## Nb2VSi2 (P4/mbm)
DFT-HSE06 results
remark: doubtful: it includes the strain energy of another functional's geometry
ΔEf: -0.73 eV/atom

## InGeTe3 (P-31m)
GW (G0W0@PBEsol) results
computed lowest direct bandgap: 1.053 eV